Formula & Symmetry & System & Method & Result \\
\hline
Cu$_2$O & Cmcm, No. 63 & 1s core orbital of oxygen, reference: IrO2, in space group 136 & r2SCAN meta-GGA & E$_B$ measured from E$_{VBM}$ 530.86 eV; XPS binding energy shift 0.86 eV; initial-state shift 0.11 eV; screening contribution to the core-level shift 0.75 eV \\
CeHf3O8 & P1 & Hf 4f7/2 core level & HSE06 hybrid DFT & E$_B$ measured from E$_{VBM}$ 13.61 eV \\
GaAl7O12 & R-3 & O 1s core level, reference: IrO2, in space group 136 & r2SCAN meta-GGA & E$_B$ measured from E$_{VBM}$ 528.64 eV; XPS binding energy shift -1.36 eV; initial-state shift -4.02 eV; screening contribution to the core-level shift 2.66 eV \\
BaAl$_2$O$_4$ & P6$_3$22, No. 182 & 1s core orbital of oxygen, reference: IrO2, in space group 136 & r2SCAN meta-GGA & E$_B$ measured from E$_{VBM}$ 528.33 eV; XPS binding energy shift -1.67 eV; initial-state shift -4.25 eV; screening contribution to the core-level shift 2.59 eV \\